We ran r2SCAN with spin–orbit coupling on conduction-band electrons in AgPtAsS2 in Cmc21, #36 (remark: The undoped crystal's own electrons and holes change the coefficient by 10 μV/K or more up to 10¹⁸ per cm³ at 300 K, up to 10¹⁹ at 600 K and up to 10²⁰ at 900 K, and the second set's often at heavier doping and lower temperature too. Those values hang on the gap, and on giving electrons and holes the same relaxation time. r2SCAN usually makes a gap too narrow. HSE06 gives these bands a gap of 0.69 eV) and found that its thermopower S with 1e+18 carriers/cm³ at 600 K is -127 μV K⁻¹, its thermopower S with 1e+19 carriers/cm³ at 600 K is -265 μV K⁻¹, its thermopower S with 1e+20 carriers/cm³ at 600 K is -215 μV K⁻¹ and its thermopower S with 1e+21 carriers/cm³ at 600 K is -97 μV K⁻¹.